TiC contact, (111) face, on the (000-1) face of 4H-SiC, with boron on silicon sites at the interface, 3.05×10¹⁴/cm²
functional: r2SCAN
remark: the cell has a built-in field; a lone dopant may differ; an idealized interface; this method failed its lab check on Si and Ge
Schottky barrier height for electrons: 1.07 eV
SBH for holes: 1.53 eV

P-3m1 SiTe2(01-11) on Fm-3m NaH(100)
functional: r2SCAN+rVV10 with HSE06 band edges
remark: this method failed a lab check: a barrier's change between two metals on one substrate
barrier height Φ_Bn: 4.39 eV
barrier height Φ_Bp: 0.502 eV

CdF2(110) with a Re(0001) overlayer
functional: r2SCAN+rVV10 with HSE06 band edges
barrier height Φ_Bn: 1.03 eV

Os in contact with Si(001)
functional: r2SCAN with HSE06 band edges
barrier height Φ_Bn: 0.581 eV
barrier height Φ_Bp: 0.538 eV
experimental value: Os on Si: Schottky barrier for electrons = 0.7 eV (300 K, n-type, highest reported value)

film of HfIr3(111) (Pm-3m) on Sc2O2S(0001) (P63/mmc)
functional: r2SCAN+rVV10 with HSE06 band edges
remark: this method failed a lab check: a barrier's change between two metals on one substrate
barrier height Φ_Bn: 1.16 eV
barrier height Φ_Bp: 2.08 eV

ZrNi2Ga in contact with CdS(0001)
functional: r2SCAN with HSE06 band edges
remark: this method failed its lab check
barrier height Φ_Bn: -0.44 eV
barrier height Φ_Bp: 2.61 eV

film of RhTe(10-10) (P63/mmc) on ScAlO3(100) (Pnma)
functional: r2SCAN+rVV10 with HSE06 band edges
remark: this method failed a lab check: a barrier's change between two metals on one substrate
barrier height Φ_Bn: 3.53 eV
barrier height Φ_Bp: 3.00 eV

a-Ta0.5Y0.5O1.22N0.52/GaN interface
functional: r2SCAN with hybrid band edges
remark: a learned potential made the glass; this method failed a lab check: barrier for electrons
CBO (Ta0.5Y0.5O1.22N0.52 relative to GaN): 0.922 eV

V3Rh in contact with ZnTe(001)
functional: r2SCAN with HSE06 band edges
remark: this method failed its lab check
barrier height Φ_Bn: 1.33 eV
barrier height Φ_Bp: 0.63 eV

film of Ni2Si(100) (Pnma) on HfO2(001) (P42/nmc)
functional: r2SCAN+rVV10 with HSE06 band edges
remark: this method failed a lab check: a barrier's change between two metals on one substrate
barrier height Φ_Bn: 1.44 eV
barrier height Φ_Bp: 4.86 eV

ZnO(11−20) with a Ni(001) overlayer
functional: r2SCAN+rVV10 with HSE06 band edges
barrier height Φ_Bn: 0.17 eV
experimental value: Ni on ZnO: Schottky barrier for electrons = 0.613 eV (MBE film on sapphire, I-V)

film of FeNi(100) (P4/mmm) on RuSb2(110) (Pnnm)
functional: r2SCAN+rVV10 with HSE06 band edges
remark: this method failed a lab check: a barrier's change between two metals on one substrate
barrier height Φ_Bn: -0.04 eV
barrier height Φ_Bp: 0.56 eV

Pd5B2 on ZnO(10-10)
functional: r2SCAN with HSE06 band edges
remark: this method failed its lab check
barrier height Φ_Bn: 0.00 eV
barrier height Φ_Bp: 2.50 eV

Im-3m Ta(110) on P63/mmc BN(0001)
functional: r2SCAN+rVV10 with HSE06 band edges
remark: this method failed a lab check: a barrier's change between two metals on one substrate
barrier height Φ_Bn: 2.37 eV
barrier height Φ_Bp: 3.14 eV

PdGa in contact with AlP(110)
functional: r2SCAN with HSE06 band edges
remark: this method failed its lab check
barrier height Φ_Bn: 1.01 eV
barrier height Φ_Bp: 1.25 eV

a-Hf2Y2O7/4H-SiC interface
functional: r2SCAN with hybrid band edges
remark: a learned potential made the glass; this method failed a lab check: barrier for electrons
CBO (Hf2Y2O7 relative to 4H-SiC): 0.522 eV

Pm-3m HoMg(100) on Pnma Sb2S3(100)
functional: r2SCAN+rVV10 with HSE06 band edges
remark: this method failed a lab check: a barrier's change between two metals on one substrate; 4f levels left out
barrier height Φ_Bn: 0.795 eV
barrier height Φ_Bp: 0.989 eV

film of TaSi2(10-10) (P6422) on TbVO4(100) (I41/amd)
functional: r2SCAN+rVV10 with HSE06 band edges
remark: this method failed a lab check: a barrier's change between two metals on one substrate; 4f levels left out
barrier height Φ_Bn: 0.39 eV
barrier height Φ_Bp: 4.07 eV

IrGe in contact with In2AsP(001)
functional: r2SCAN with HSE06 band edges
remark: this method failed a lab check: a barrier's change between two contacts on one III–V crystal; this method failed a lab check: a barrier's change between two nitrides or other such compounds on Si or Ge
barrier height Φ_Bn: 0.211 eV
barrier height Φ_Bp: 0.540 eV

film of Nb2GaC(10-10) (P63/mmc) on CdTe(110) (F-43m)
functional: r2SCAN+rVV10 with HSE06 band edges
remark: this method failed a lab check: a barrier's change between two metals on one substrate
barrier height Φ_Bn: 0.0337 eV
barrier height Φ_Bp: 1.26 eV

Er3Si5 in contact with Si(110), with Sb segregation
functional: r2SCAN with HSE06 band edges
remark: this method failed its lab check; 4f levels left out
barrier height Φ_Bn: 0.27 eV
barrier height Φ_Bp: 0.85 eV

graphite/MoSSe monolayer (S side down) contact
functional: r2SCAN+rVV10 with HSE06 band edges
remark: this method failed a lab check: a barrier's change between two contacts, against spectra
barrier height Φ_Bn: 0.198 eV
barrier height Φ_Bp: 1.75 eV

film of BaNb4O6(001) (P4/mmm) on RuAs2(101) (Pnnm)
functional: r2SCAN+rVV10 with HSE06 band edges
remark: this method failed a lab check: a barrier's change between two metals on one substrate
barrier height Φ_Bn: 0.27 eV
barrier height Φ_Bp: 0.73 eV

film of NiSi(001) (Pnma) on InSe(0001) (P63/mmc)
functional: r2SCAN+rVV10 with HSE06 band edges
remark: this method failed a lab check: a barrier's change between two metals on one substrate
barrier height Φ_Bn: -0.26 eV
barrier height Φ_Bp: 1.38 eV